Calculated properties

| compound | symmetry | functional | unit-cell volume (8 atoms) [Å³] | volume per atom [Å³] |
|---|---|---|---|---|
| intermetallic Nb6NiGa | Pm-3 | r2SCAN | 134.0 | 16.75 |